Compound  Symmetry  Theory  Result
Na3CmV2O8  P2_1/c  r2SCAN  Cm spin moment magnitude (with SOC) 6.18 Bohr magnetons
Hf2TiIn  I4/mmm  r2SCAN  abs(m_spin) on Ti (SOC) 0.70 Bohr magnetons
LiNpAsO  P4/nmm  r2SCAN  abs(m_spin) on Np (SOC) 2.65 Bohr magnetons; net spin magnetic moment including spin–orbit interaction 2.88 μB per formula unit
Fe4RhPt  Cmmm  r2SCAN  abs(m_spin) on Fe (SOC) 3.11 Bohr magnetons; abs(m_spin) on Rh (SOC) 1.04 Bohr magnetons; abs(m_spin) on Pt (SOC) 0.56 Bohr magnetons; net spin magnetic moment including spin–orbit interaction 13.61 μB per formula unit